Computed values

1. Ca4N4Os [P-1]: G0W0@r2SCAN lifetime of electrons at 2 eV by G0W0 3.5 fs, inelastic mean free path of electrons at 2 eV by G0W0 0.6 nm, inelastic mean free path of electrons at 5 eV by G0W0 0.3 nm
2. TaW3 [Fm-3m]: G0W0@r2SCAN lifetime of electrons at 2 eV by G0W0 21.0 fs, inelastic mean free path of electrons at 2 eV by G0W0 16.9 nm, inelastic mean free path of electrons at 5 eV by G0W0 1.3 nm, lifetime of holes at 2 eV by G0W0 10.2 fs, inelastic mean free path of holes at 2 eV by G0W0 4.5 nm